compound	symmetry	method	result
OsPbO3	No. 2	DFT-r2SCAN	unit cell volume (Z = 2) 167.1 Å³; volume per atom 16.71 Å³
AuIn	P-1	PBEsol+D3(BJ)	unit-cell volume 79.97 Å³; number of atoms in the cell 4; volume per atom 19.99 Å³
Al2CrMn3B4	No. 8	DFT-PBEsol	cell volume V (20 atoms) 178.2 Å³
Sn2In3Ag2	No. 12	DFT-r2SCAN	cell volume (14 atoms) 334.6 Å³; volume per atom 23.90 Å³